Q: What does HSE06 + spin-orbit coupling give for the interface of In$_{x}$Ga$_{1-x}$As (x = 0.6875) with Al$_{0.6875}$Ga$_{0.3125}$As$_{0.3125}$Sb$_{0.6875}$ grown on InAs$_{0.4375}$P$_{0.5625}$(110)?
A: The conduction band offset of Al$_{0.6875}$Ga$_{0.3125}$As$_{0.3125}$Sb$_{0.6875}$ with respect to In$_{0.6875}$Ga$_{0.3125}$As is 1.226 eV, the valence band offset of In$_{0.6875}$Ga$_{0.3125}$As with respect to Al$_{0.6875}$Ga$_{0.3125}$As$_{0.3125}$Sb$_{0.6875}$ is -0.220 eV, the calculated E$_{g}$(In$_{0.6875}$Ga$_{0.3125}$As) is 0.412 eV and the calculated E$_{g}$(Al$_{0.6875}$Ga$_{0.3125}$As$_{0.3125}$Sb$_{0.6875}$) is 1.418 eV.

Q: What does r2SCAN give for Sr$_{2}$Pd$_{4}$Ge$_{3}$P (space group P$\bar{4}$m2)?
A: The Im ε$_{inter}$ at ħω = 3 eV is 5.5 and the Im ε$_{inter}$ at ħω = 5 eV is 7.2.

Task: estimate the HSE06 result for gallium-site hafnium in wurtzite GaN (remark: shallow levels aren't counted).
Answer: energetically favoured charge state throughout the gap 1 e

Q: What does HSE06 give for Mg on Si's site next to S on O's site in alpha-quartz SiO2 (space group P3221)?
A: The pair binding energy (Mg$_\text{Si}^{1-}$ + S$_\text{O}^{0}$ → (Mg$_\text{Si}$-S$_\text{O}$)$^{1-}$, energy cost of separating the pair) is 2.10 eV and the pair binding energy (Mg$_\text{Si}^{2-}$ + S$_\text{O}^{0}$ → (Mg$_\text{Si}$-S$_\text{O}$)$^{2-}$, energy cost of separating the pair) is 0.71 eV.